{"formula": "Mg4PtAg2", "sg": "R-3m, No. 166", "xc": "r²SCAN", "plasma frequency ωp [eV]": 5.73, "Fermi velocity vF (rms) [×10⁵ m/s]": 8.38, "bulk resistivity × electron mean free path [×10⁻¹⁶ Ω m²]": 13.5, "lowest plasma frequency ωp [eV]": 4.88, "Drude plasma energy (maximum over directions) [eV]": 6.11, "ρ0λ along the best axis [×10⁻¹⁶ Ω m²]": 12.3}
{"formula": "Hf2Ti4C3P3", "sg": "C2/c, No. 15", "xc": "r²SCAN", "plasma frequency ωp [eV]": 3.91, "Fermi velocity vF (rms) [×10⁵ m/s]": 3.73, "bulk resistivity × electron mean free path [×10⁻¹⁶ Ω m²]": 12.7, "lowest plasma frequency ωp [eV]": 2.33, "Drude plasma energy (maximum over directions) [eV]": 4.50, "ρ0λ along the best axis [×10⁻¹⁶ Ω m²]": 9.62}